First-principles data

Task: estimate the PET-OMat-S (machine-learned potential) result for the beryllium copper tin selenide BeCu2SnSe4 [Aem2].
Answer: volume of the conventional unit cell 713.6 Å³, number of formula units Z 4 and volume per atom 22.30 Å³

Q: What does GGA-PBEsol give for the scandium titanium carbide ScTiC2 [R-3m]?
A: The volume of the conventional unit cell (hexagonal axes, 12 atoms) is 132.7 Å³ and the volume per atom is 11.06 Å³.